Calculated properties

| Formula | Symmetry | Functional | Remark | Result |
|---|---|---|---|---|
| AuV2 | C2/m | r2SCAN | - | unit cell volume (Z = 4) 175.3 Å³ |
| Cu2HgSiS3Se | Cm | PBEsol | - | unit cell volume (Z = 2) 313.6 Å³ |
| MgKSbTe3 | P2_1/m | r2SCAN+rVV10 | - | volume of the unit cell 427.2 Å³; number of formula units Z 2; volume per atom 35.60 Å³ |
| WC-type molybdenum mononitride | P-6m2 | PET-OMAD-S (machine-learned potential) | - | cell volume V (2 atoms) 19.79 Å³ |
| InGaSe3 | Cmc2_1 | SevenNet-0+D3(BJ) (machine-learned potential) | - | unit cell volume 508.5 Å³; number of atoms in the cell 20 |
| PbCaGe2O6 | P4/mmm | MACE-MPA-0 (machine-learned potential) | - | cell volume V 114.2 Å³; number of atoms in the cell 10 |
| Pd6Ba9O2 | R-3 | r2SCAN | - | cell volume V (hexagonal axes, 51 atoms) 1574 Å³ |
| Fr2NiVS4 | Fddd | r2SCAN+rVV10 | - | conventional cell volume 1876 Å³; number of atoms in the cell 64 |
| HfZrVN3 | P-3m1 | MACE-MPA-0 (machine-learned potential) | - | volume of the conventional unit cell (12 atoms) 130.6 Å³; volume per atom 10.88 Å³ |
| TiLaCsO4 | P4/nmm | HSE06 | - | conventional cell volume (Z = 2) 234.4 Å³ |
| CuIrNb2 | Pmm2 | PBE | - | conventional cell volume 63.22 Å³; number of formula units Z 1 |
| ZnCuOS | P3m1 | MACE-MPA-0 (machine-learned potential) | - | volume of the unit cell (Z = 1) 60.73 Å³; volume per atom 15.18 Å³ |
| Cu3TeS3Cl | R3m | PET-OMat-S+D3(BJ) (machine-learned potential) | - | volume of the conventional unit cell (hexagonal axes) 464.7 Å³; number of atoms in the cell 24 |
| PtCo3Si4 | R3 | PET-OMat-S (machine-learned potential) | - | volume of the unit cell (hexagonal axes, 24 atoms) 283.5 Å³; volume per atom 11.81 Å³ |
| fluorite-type lanthanum dihydride | Fm-3m | PBE | - | unit cell volume 181.6 Å³; number of formula units Z 4 |
| InGa2As3 | P63mc | SevenNet-l3i5 (machine-learned potential) | - | unit-cell volume (12 atoms) 309.8 Å³ |
| iron sesquioxide | Imma | HSE06 | - | unit cell volume (80 atoms) 873.6 Å³; volume per atom 10.92 Å³ |
| Zn2CuIrLi2 | P3m1 | r2SCAN | - | unit cell volume (Z = 1) 78.84 Å³ |
| double perovskite strontium copper tellurate | - | r2SCAN+rVV10 | - | unit cell volume 248.2 Å³; number of atoms in the cell 20 |
| beta-tridymite silicon dioxide | P6_3/mmc | SevenNet-l3i5+D3(BJ) (machine-learned potential) | - | unit-cell volume 206.1 Å³; number of formula units Z 4 |
| Hf2PdAl3 | P63/mmc | r2SCAN | - | cell volume (12 atoms) 202.6 Å³; volume per atom 16.88 Å³ |
| Nb2Rh2TlSb | I-42d | HSE06 | - | unit-cell volume (Z = 4) 465.8 Å³; volume per atom 19.41 Å³ |
| In2Al3N4As | R3m | BLYP | - | unit-cell volume (hexagonal axes) 486.5 Å³; number of atoms in the cell 30 |
| IrCa2O4 | P4/mmm | r2SCAN | doubtful: a missing or small moment may come from starting with too little spin, or none | unit cell volume (Z = 1) 94.87 Å³; volume per atom 13.55 Å³ |
| AlScMgTe4 | I-4 | HSE06 | - | unit cell volume 486.6 Å³; number of formula units Z 2; volume per atom 34.76 Å³ |
| Ni3CoSi4 | Pm | PBE | - | cell volume (8 atoms) 96.77 Å³ |
| Hf2Zr2SnS10 | R-3m | MACE-MPA-0 (machine-learned potential) | - | unit cell volume (hexagonal axes) 902.5 Å³; number of atoms in the cell 45 |
| C4H10N4S2 | P2_1/c | r2SCAN+D3(BJ)-ATM | - | conventional cell volume 390.4 Å³; number of formula units Z 2 |
| cesium hexafluoroplatinate(IV) | P-3m1 | r2SCAN+rVV10 | - | unit cell volume 161.4 Å³; number of formula units Z 1 |
| cubic CsO4Cl | - | RPBE | - | conventional cell volume 607.2 Å³; number of formula units Z 4; volume per atom 25.30 Å³ |
| InPtTiLi | F-43m | LDA | - | unit cell volume 241.5 Å³; number of atoms in the cell 16 |
| YTeF | Cmcm | HISS | - | cell volume 297.9 Å³; number of formula units Z 4 |